First-principles data

Q: What does r2SCAN meta-GGA give for GdZr2Ni2RuSb3 (No. 156)?
A: The net moment per formula unit is 0.00 μB.

Task: estimate the r2SCAN+U result for Ba3GaPu2O9 (barium gallium plutonium oxide) (No. 143).
Answer: total magnetic moment 7.00 μB/formula unit

Task: estimate the DFT-LDA result for Ca2MnNbO6 (calcium manganese niobium oxide) (No. 123) (remark: another spin order may be lower).
Answer: total spin moment per formula unit 3.39 μB

Q: What does r2SCAN meta-GGA give for CaZnF4 (calcium zinc fluoride) (No. 88)?
A: The net moment is 0.00 μB/formula unit.

Q: What does r2SCAN+U give for Tl2NiPdCl6 (Fm-3m)?
A: The total magnetic moment is 0.00 μB/formula unit.

Task: estimate the rVV10 result for FePt5Zn4 intermetallic (No. 123) (remark: another spin order may be lower).
Answer: net magnetic moment 3.52 μB/formula unit

Q: What does r2SCAN meta-GGA give for EuMnOsP2 (europium manganese osmium phosphide) (No. 119)?
A: The magnetic moment is 0.00 μB per formula unit.

Task: estimate the r2SCAN meta-GGA result for Rh3Te (rhodium telluride) (No. 139) (remark: the magnetic order is undecided).
Answer: net magnetic moment 0.7 μB per formula unit

Q: What does r2SCAN meta-GGA give for BaB6 (barium boride) (No. 221)?
A: The net moment per formula unit is 0.00 μB.

Q: What does DFT (PBEsol) give for MnCoPtNi intermetallic (No. 25) (remark: another spin order may be lower)?
A: The total magnetic moment is 5.99 μB per formula unit.

Task: estimate the r2SCAN+rVV10 result for CsNbI6 (cesium niobium iodide) (No. 216).
Answer: magnetic moment 0.00 μB per formula unit

Task: estimate the DFT (PBEsol) result for KTmSe2 (potassium thulium selenide) (No. 166) (remark: other calculations of this phase find no net moment).
Answer: net magnetic moment 1.89 μB/formula unit

Task: estimate the r2SCAN meta-GGA result for PdNi5 intermetallic (No. 187) (remark: another spin order may be lower).
Answer: magnetic moment 3.90 μB/formula unit

Q: What does r2SCAN+rVV10 give for BaSr2InO (barium strontium indium oxide) (No. 123)?
A: The total magnetic moment per formula unit is 0.00 μB.

Q: What does r2SCAN meta-GGA give for HgFeV3O10 (mercury iron vanadium oxide) (No. 12) (remark: another spin order may be lower)?
A: The net magnetic moment per formula unit is 4.00 μB.

Q: What does r2SCAN+rVV10 give for Ti2TaMo intermetallic (No. 216)?
A: The net magnetic moment is 2.18 μB/formula unit.